DFT results

Q: What does r²SCAN+rVV10 give for MnOSe (Pnma) (at 300 K)?
A: The median free path (heat carriers) is 120 nm, the median speed (heat carriers) is 3.1 km/s and the median lifetime (heat carriers) is 31 ps.

Q: What does r²SCAN+U give for KNaNpCl6 (P-31c)?
A: The mean Bader charge (K) is 0.89 e, the mean Bader charge (Na) is 0.89 e, the mean Bader charge (Np) is 2.37 e and the mean Bader charge (Cl) is -0.69 e.

Q: What does DFT-HSE06 give for Rb2TaBr6 (Fm-3m)?
A: The calculated band gap is 1.11 eV.

Q: What does DFT-HSE06 give for Sr3GeN3 (R-3)?
A: The electronic permittivity is 5.99, the refractive index is 2.45, the birefringence is 0.412, the reflectance below the gap is 0.176 and the electronic polarisability is 19.8 Å³ per formula unit.

Q: What does r²SCAN+rVV10 give for C20H17NO8S2 (P1)?
A: The elastic constant (C24) is 1.0 GPa, the elastic constant (C25) is -3.5 GPa, the elastic constant (C26) is -2.2 GPa, the elastic constant (C34) is -1.5 GPa, the elastic constant (C35) is -0.4 GPa and the elastic constant (C36) is 3.1 GPa.

Q: What does DFT-HSE06 give for the random-alloy phase of Fe0.375Pb0.625S (Fm-3m) (remark: The cell didn't keep the structure that is given, since its atoms moved up to 1.3 Å from their sites and it was strained by 6%, so its values are those of a distorted form)?
A: The calculated band gap is 1.50 eV.

Task: estimate the DFT-r2SCAN result for Ge(SeO3)2 (Pa-3).
Answer: volume 13.2 Å³ per atom

Task: estimate the DFT-HSE06 result for Zr2SeS (Pc).
Answer: onset of strong absorption (10 per μm) 0.359 eV, reflectance at 589 nm 49.68 %, refractive index at 589 nm 3.297 and extinction coefficient at 589 nm 2.783